strontium gadolinium osmium oxide Sr₂GdOsO₆ (space group No. 12) by r2SCAN -> density 7.28 g/cm³, energy above competing phases 6 meV/atom, cohesive energy 5.97 eV/atom
delta-Pd₂Al₃ (space group No. 164) by r²SCAN+rVV10 -> density 6.19 g/cm³, cohesive energy 4.81 eV/atom, states at Fermi level 0.221 per eV per atom [expt.: density 6.132 g/cm³ (X-ray)]
Sc-Mg-Pt-Sn compound ScMg₅Pt₆Sn₃ (space group No. 156) by PBE -> density 9.58 g/cm³, cohesive energy 4.41 eV/atom, states at Fermi level 0.43 per eV per atom
K₂NaBAs₂ (space group No. 71) by r²SCAN+rVV10 -> density 2.49 g/cm³, cohesive energy 3.00 eV/atom